{"compound": "Mo₂RhB₂", "space_group": "Immm", "method": "r2SCAN meta-GGA", "energy above hull (E_hull) [meV/atom]": 32, "cohesive energy [eV per atom]": 6.25, "density of states at the Fermi level [per eV per atom]": 0.40, "bare linear specific-heat coefficient γb [mJ/(mol K²)]": 4.65, "density ρ [g/cm³]": 9.46}
{"compound": "trigonal holmium(III) hydride (HoH3)", "method": "r2SCAN meta-GGA", "energy above hull (E_hull) [meV/atom]": 0.0, "density of states at the Fermi level [per eV per atom]": 0.006, "bare linear specific-heat coefficient γb [mJ/(mol K²)]": 0.052, "density ρ [g/cm³]": 7.53, "observed": "density 7.4 g/cm³ (hexagonal)"}
{"compound": "SrAl2Ge2", "space_group": "Pnma", "method": "r2SCAN meta-GGA", "energy above hull (E_hull) [meV/atom]": 44, "cohesive energy [eV per atom]": 3.79, "density of states at the Fermi level [per eV per atom]": 0.04, "bare linear specific-heat coefficient γb [mJ/(mol K²)]": 0.50, "density ρ [g/cm³]": 4.17}
{"compound": "HfTaNb2", "space_group": "P4/mmm", "method": "r2SCAN meta-GGA", "energy above hull (E_hull) [meV/atom]": 68, "cohesive energy [eV per atom]": 6.73, "density of states at the Fermi level [per eV per atom]": 1.48, "bare linear specific-heat coefficient γb [mJ/(mol K²)]": 13.92, "density ρ [g/cm³]": 11.88, "formation energy with SOC [eV per atom]": 0.061}
{"compound": "Na4(O2)3", "space_group": "Cc", "method": "r2SCAN meta-GGA", "energy above hull (E_hull) [meV/atom]": 5, "cohesive energy [eV per atom]": 3.12, "density of states at the Fermi level [per eV per atom]": 0.21, "bare linear specific-heat coefficient γb [mJ/(mol K²)]": 5.0, "density ρ [g/cm³]": 2.65}
{"compound": "Zr₂GaTe", "space_group": "Cmcm", "method": "r2SCAN+rVV10", "energy above hull (E_hull) [meV/atom]": 0.0, "cohesive energy [eV per atom]": 5.30, "density of states at the Fermi level [per eV per atom]": 0.36, "bare linear specific-heat coefficient γb [mJ/(mol K²)]": 3.36, "density ρ [g/cm³]": 7.12, "formation energy with SOC [eV per atom]": -0.922}
{"compound": "CaTiSb₂", "space_group": "R3̄m", "method": "r2SCAN+rVV10", "energy above hull (E_hull) [meV/atom]": 48, "cohesive energy [eV per atom]": 3.99, "density of states at the Fermi level [per eV per atom]": 0.29, "bare linear specific-heat coefficient γb [mJ/(mol K²)]": 2.76, "density ρ [g/cm³]": 5.30, "formation energy with SOC [eV per atom]": -0.809}
{"compound": "La₃AuN", "space_group": "Pnma", "method": "r2SCAN+rVV10", "energy above hull (E_hull) [meV/atom]": 0.0, "cohesive energy [eV per atom]": 5.30, "density of states at the Fermi level [per eV per atom]": 0.56, "bare linear specific-heat coefficient γb [mJ/(mol K²)]": 6.55, "density ρ [g/cm³]": 8.23, "formation energy with SOC [eV per atom]": -1.061}
{"compound": "Bi3Se3S", "space_group": "P21/m", "method": "r2SCAN+rVV10", "energy above hull (E_hull) [meV/atom]": 101, "cohesive energy [eV per atom]": 3.01, "density of states at the Fermi level [per eV per atom]": 0.37, "bare linear specific-heat coefficient γb [mJ/(mol K²)]": 6.16, "density ρ [g/cm³]": 7.49, "formation energy with SOC [eV per atom]": -0.255}
{"compound": "C15 LaIr₂", "method": "r2SCAN meta-GGA", "energy above hull (E_hull) [meV/atom]": 0.0, "cohesive energy [eV per atom]": 6.84, "density of states at the Fermi level [per eV per atom]": 0.31, "bare linear specific-heat coefficient γb [mJ/(mol K²)]": 2.19, "density ρ [g/cm³]": 15.22, "formation energy with SOC [eV per atom]": -0.775}
{"compound": "Y2Ni3", "space_group": "Cmce", "method": "r2SCAN meta-GGA", "energy above hull (E_hull) [meV/atom]": 13, "cohesive energy [eV per atom]": 4.80, "density of states at the Fermi level [per eV per atom]": 0.64, "bare linear specific-heat coefficient γb [mJ/(mol K²)]": 7.55, "density ρ [g/cm³]": 6.79}
{"compound": "Y3Cu4Zn2", "space_group": "C2/m", "method": "r2SCAN meta-GGA", "energy above hull (E_hull) [meV/atom]": 22, "cohesive energy [eV per atom]": 3.72, "density of states at the Fermi level [per eV per atom]": 0.75, "bare linear specific-heat coefficient γb [mJ/(mol K²)]": 15.93, "density ρ [g/cm³]": 6.39}
{"compound": "NbSb2", "space_group": "I4/mcm", "method": "r2SCAN meta-GGA", "energy above hull (E_hull) [meV/atom]": 103, "cohesive energy [eV per atom]": 4.06, "density of states at the Fermi level [per eV per atom]": 0.63, "bare linear specific-heat coefficient γb [mJ/(mol K²)]": 4.44, "density ρ [g/cm³]": 8.38, "formation energy with SOC [eV per atom]": -0.214, "observed": "NbSb2 (monoclinic, C2/m): density 8.22 g/cm³"}
{"compound": "TiFe4Al", "space_group": "F-43m", "method": "r2SCAN meta-GGA", "energy above hull (E_hull) [meV/atom]": 27, "cohesive energy [eV per atom]": 4.69, "density of states at the Fermi level [per eV per atom]": 0.40, "bare linear specific-heat coefficient γb [mJ/(mol K²)]": 5.64, "density ρ [g/cm³]": 6.47}
{"compound": "Rh2IrPt6", "space_group": "P-1", "method": "r2SCAN meta-GGA", "energy above hull (E_hull) [meV/atom]": 34, "cohesive energy [eV per atom]": 5.78, "density of states at the Fermi level [per eV per atom]": 1.38, "bare linear specific-heat coefficient γb [mJ/(mol K²)]": 29.25, "density ρ [g/cm³]": 19.43, "formation energy with SOC [eV per atom]": 0.009}
{"compound": "ScTiSe₃", "space_group": "C2/m", "method": "r2SCAN meta-GGA", "energy above hull (E_hull) [meV/atom]": 76, "cohesive energy [eV per atom]": 4.85, "density of states at the Fermi level [per eV per atom]": 0.17, "bare linear specific-heat coefficient γb [mJ/(mol K²)]": 1.95, "density ρ [g/cm³]": 4.82}
{"compound": "MgRh₃Ga₂", "space_group": "P4/mmm", "method": "r2SCAN meta-GGA", "energy above hull (E_hull) [meV/atom]": 37, "cohesive energy [eV per atom]": 4.69, "density of states at the Fermi level [per eV per atom]": 0.21, "bare linear specific-heat coefficient γb [mJ/(mol K²)]": 2.94, "density ρ [g/cm³]": 9.43}
{"compound": "ScFe2Pd9", "space_group": "P4/mmm", "method": "r2SCAN meta-GGA", "energy above hull (E_hull) [meV/atom]": 11, "cohesive energy [eV per atom]": 4.57, "density of states at the Fermi level [per eV per atom]": 0.51, "bare linear specific-heat coefficient γb [mJ/(mol K²)]": 14.4, "density ρ [g/cm³]": 10.4}
{"compound": "Zr4MoIr3", "space_group": "I4/mmm", "method": "r2SCAN meta-GGA", "energy above hull (E_hull) [meV/atom]": 9, "cohesive energy [eV per atom]": 6.99, "density of states at the Fermi level [per eV per atom]": 0.40, "bare linear specific-heat coefficient γb [mJ/(mol K²)]": 7.60, "density ρ [g/cm³]": 12.06, "formation energy with SOC [eV per atom]": -0.761}
{"compound": "Ba₂Au₃AlGe₄", "space_group": "P4̄m2", "method": "r2SCAN meta-GGA", "energy above hull (E_hull) [meV/atom]": 56, "cohesive energy [eV per atom]": 3.87, "density of states at the Fermi level [per eV per atom]": 0.35, "bare linear specific-heat coefficient γb [mJ/(mol K²)]": 8.1, "density ρ [g/cm³]": 8.71, "formation energy with SOC [eV per atom]": -0.537}
{"compound": "Au₂ZnGa", "space_group": "C2/c", "method": "r2SCAN meta-GGA", "energy above hull (E_hull) [meV/atom]": 73, "cohesive energy [eV per atom]": 2.94, "density of states at the Fermi level [per eV per atom]": 0.27, "bare linear specific-heat coefficient γb [mJ/(mol K²)]": 2.56, "density ρ [g/cm³]": 12.47, "formation energy with SOC [eV per atom]": -0.157}
{"compound": "Rh₂Sn₅", "space_group": "C2/c", "method": "r2SCAN meta-GGA", "energy above hull (E_hull) [meV/atom]": 92, "cohesive energy [eV per atom]": 4.14, "density of states at the Fermi level [per eV per atom]": 0.41, "bare linear specific-heat coefficient γb [mJ/(mol K²)]": 6.86, "density ρ [g/cm³]": 8.80, "formation energy with SOC [eV per atom]": -0.252}
{"compound": "La₅RuGa₂", "space_group": "Pbam", "method": "r2SCAN meta-GGA", "energy above hull (E_hull) [meV/atom]": 2, "cohesive energy [eV per atom]": 4.44, "density of states at the Fermi level [per eV per atom]": 0.85, "bare linear specific-heat coefficient γb [mJ/(mol K²)]": 16.08, "density ρ [g/cm³]": 6.60}
{"compound": "Ca₂Pd₄GaSi₃", "space_group": "P4̄m2", "method": "r2SCAN meta-GGA", "energy above hull (E_hull) [meV/atom]": 30, "cohesive energy [eV per atom]": 4.52, "density of states at the Fermi level [per eV per atom]": 0.46, "bare linear specific-heat coefficient γb [mJ/(mol K²)]": 10.8, "density ρ [g/cm³]": 6.18}